First-principles data

Compound & Space group & Method & Remark & Total magnetic moment [μB per formula unit] \\
\hline
Ru3Ir & R-3m & r2SCAN & - & 0.00 \\
La$_2$Fe$_2$Si$_2$N & C2/m & r2SCAN & - & 0.00 \\
Nb$_2$Se$_3$ & P3m1 & r2SCAN+rVV10 & - & 0.16 \\
Tl$_2$BeF$_4$ (thallium fluoroberyllate) & P3 & vdW-DF-cx & - & 0.00 \\
Zr$_8$O$_3$N$_2$ & C2/m & r2SCAN & - & 0.00 \\
β-titanium trichloride & - & r2SCAN+U+rVV10 & - & 0.00 \\
BPSeS$_2$ & P-1 & r2SCAN+rVV10 & - & 0.00 \\
FeSi2 & Cmce & PBEsol & - & 0.00 \\
2H-silver aluminate & - & HSE06 & - & 0.00 \\
KPbMgCl$_6$ & P-31c & r2SCAN+rVV10 & - & 0.00 \\
CoZnSn$_2$ & P-3m1 & r2SCAN & - & 0.00 \\
cubic BaMoO$_3$ & - & vdW-DF3-opt2 & - & 0.00 \\
BiSnTe & P-3m1 & r2SCAN+rVV10 & - & 0.00 \\
ZnBe3Se4 & I-42m & HSE06 & - & 0.00 \\
Sc$_6$Os$_6$Ge$_4$BAs & P-62m & r2SCAN & - & 0.00 \\
HfTa$_2$B$_6$ & P6/mmm & r2SCAN & - & 0.00 \\
ScVO$_3$ & R-3 & PBEsol+SOC & other calculations of this phase find no net moment & 2.0 \\
BaGdCuO$_2$(BO$_3$) & P4bm & r2SCAN & - & 0.00 \\
CrN & P-62m & PBEsol & - & 0.44 \\
LuY2O4Br & Cmcm & HSE06 & - & 0.00 \\
CaAu$_4$Si$_2$ & Cmmm & r2SCAN & - & 0.00 \\
Li$_2$ZnSiS$_4$ & Pmn2$_1$ & r2SCAN & - & 0.00 \\
Na$_5$YO$_4$ & Pbca & HSEsol & - & 0.00 \\
Mg$_8$Ir$_2$MnCu & P422 & AM05 & not the ground state & 4.34 \\
Fe$_2$CoPd$_2$Ni$_3$ & Pmm2 & PBE & another spin order may be lower & 10.34 \\
NaPd$_2$Sb & Fm-3m & r2SCAN & - & 0.00 \\
MgMnPd$_6$ & I4mm & r2SCAN+rVV10 & - & 5.35 \\
Fe$_2$Ni & Fd-3m & PBEsol & another spin order may be lower & 4.67 \\
EuSi$_2$ (europium disilicide) & P6/mmm & r2SCAN & - & 0.00 \\
KSrNi$_2$P$_2$ & P-3m1 & r2SCAN & the magnetic order is undecided & 1.03 \\
ScSeS & C2/m & r2SCAN+rVV10 & - & 0.00 \\
CsNdO$_2$ & P6$_3$/mmc & r2SCAN & 4f moments left out & 0.00 \\